Within r²SCAN, orthorhombic LaInO3 (space group Pnma, no. 62) is found to have an a-axis lattice thermal conductivity at 300 K (r2SCAN, phonon BTE) of 3.92 W m-1 K-1, a b-axis lattice thermal conductivity at 300 K from the Boltzmann transport equation with r2SCAN of 3.90 W m-1 K-1, a κL,c(300 K) from DFT (r2SCAN) + phonon BTE of 3.99 W m-1 K-1, a Λ50 at 300 K (phonon BTE, r2SCAN) of 41.0 nm, a r2SCAN-BTE orientationally averaged lattice thermal conductivity at 300 K in the isotopically pure limit of 3.95 W m-1 K-1 and a relative weight of four-phonon processes in the scattering of heat-conducting phonons at 300 K (r2SCAN Boltzmann transport) of 11.8 %.